Computed values

ScFe2CoC (space group P4/mmm)
functional: DFT (r2SCAN)
net magnetic moment: 1.51 μB/formula unit

Mg11As4Se5 (space group C2/m)
functional: DFT (r2SCAN)
net moment per formula unit: 0.00 μB

alpha-MgPd3 (space group I4/mmm)
functional: DFT (r2SCAN)
net moment per formula unit: 0.00 μB

Zn2PtO4 (space group Cm)
functional: DFT (r2SCAN)
net magnetic moment: 0.00 μB/formula unit

TaMoPt2 (space group I4/mmm)
functional: DFT (r2SCAN)
total spin moment: 0.4 μB/formula unit

AgAlTeS (space group Cc)
functional: hybrid DFT (HSE06)
net moment: 0.00 μB/formula unit

indium trihydroxide (In(OH)3) (space group P1)
functional: r2SCAN+rVV10
net moment: 0.00 μB per formula unit

LiGaGe2Si5As2 (space group Cm)
functional: r2SCAN+rVV10
total spin moment: 0.00 μB/formula unit

Ni3Pd3InSn (space group Pmm2)
functional: DFT (r2SCAN)
remark: another spin order may be lower
total spin moment per formula unit: 2.10 μB

CaCoNiPb2 (space group P4_2/mmc)
functional: HSE12
remark: another spin order may be lower
total magnetic moment: 1.82 μB per formula unit

La2SbAs (space group I41/amd)
functional: DFT (r2SCAN)
magnetic moment: 0.00 μB/formula unit

FeRh3AlGa (space group I4/mmm)
functional: DFT (r2SCAN)
remark: another spin order may be lower
total spin moment: 4.38 μB per formula unit